First-principles data

formula	symmetry	theory	remark	total magnetic moment [μB per formula unit]
hexagonal AuCsTe	P6_3/mmc	r2SCAN+rVV10	-	0.00
monoclinic BiYCaSrO6	P2_1	r2SCAN	-	0.00
Cs2SnP2	Ibam	PBE	-	0.00
monoclinic GaCsH3	C2/m	r2SCAN	-	0.00
tetragonal IrAsO4	I4_1md	vdW-DF-C09	-	0.17
TaNi4RhTe2	I4/mmm	r2SCAN	-	0.00
CoPtCu	P3m1	r2SCAN	another spin order may be lower	2.23
orthorhombic Si2O3Se	Ima2	r2SCAN+rVV10	-	0.00
CoNiSi2	Pmm2	PBE	-	0.32
tetragonal Zn8P2SeS3Br2	P-4	HSE06	-	0.00
orthorhombic NiK2P2	Cmcm	PBE	-	0.00
LiTa(BO3)2	R-3	r2SCAN	-	0.00
Ni2Rh7	P-31m	r2SCAN	-	0.00
monoclinic Sn2Y3Si	C2/m	r2SCAN	-	0.00
orthorhombic CdMn5O8	F222	r2SCAN	another spin order may be lower	5.00
monoclinic IrTiBr6	C2/c	PBE+D3(BJ)	another spin order may be lower	1.00